We ran SevenNet-0 (machine-learned potential) on TiVGe₂Si₂ (C2, No. 5) and found that its unit cell volume (12 atoms) is 173.4 Å³.
When GaAlSe₃ (R3̄, No. 148) is calculated with PBE, the unit cell volume (hexagonal axes, Z = 6) is 651.4 Å³.
We ran r2SCAN+rVV10 on SrPt (Cmcm) and found that its unit cell volume is 207.4 Å³ and its number of atoms in the cell is 8.
We ran r2SCAN+rVV10 on Hf₃Zr₃FeSe₂ (P31m, No. 157) and found that its unit cell volume (Z = 2) is 338.3 Å³.
We ran revTPSS on zircon-type bismuth vanadium tetraoxide and found that its unit cell volume is 347.9 Å³ and its number of atoms in the cell is 24.
When Ga3Al2N2As3 (R3m) is calculated with MACE-MPA-0 (machine-learned potential), the unit cell volume (hexagonal axes) is 534.1 Å³, the number of formula units Z is 3 and the volume per atom is 17.80 Å³.
When M-type gadolinium orthotantalate (C2/c, No. 15) is calculated with PBEsol, the unit cell volume (24 atoms) is 298.1 Å³ and the volume per atom is 12.42 Å³.
We ran r2SCAN on Pb₂BiTaO₆ (R3̄, No. 148) and found that its unit cell volume (hexagonal axes) is 453.4 Å³ and its number of atoms in the cell is 30.
When KLiGeCl₆ (F4̄3m, No. 216) is calculated with LDA+SOC, the unit cell volume is 808.0 Å³ and the number of atoms in the cell is 36.
When WCu₄ (C2/m, No. 12) is calculated with PET-OMat-S (machine-learned potential), the unit cell volume is 130.5 Å³ and the number of formula units Z is 2.
We ran SOGGA on Y3AgAu2Cu3In3 (Imm2) and found that its unit cell volume (Z = 2) is 451.9 Å³.
When WMoIrPt (Pmmm, No. 47) is calculated with LDA, the unit cell volume (4 atoms) is 57.88 Å³.
When La2HfN2S2 (P-6m2) is calculated with PET-MAD-S 1.6 (machine-learned potential), the unit cell volume (7 atoms) is 141.4 Å³.
When MnClF₂ (P4/mmm, No. 123) is calculated with r2SCAN+rVV10, the unit cell volume (4 atoms) is 68.20 Å³ and the volume per atom is 17.05 Å³.
When Ti₃Pd₄Au₂ (P1̄, No. 2) is calculated with r2SCAN, the unit cell volume (Z = 2) is 281.2 Å³.
When Na₂BaSiSe₄ (I4̄2m, No. 121) is calculated with r2SCAN, the unit cell volume (Z = 2) is 423.5 Å³.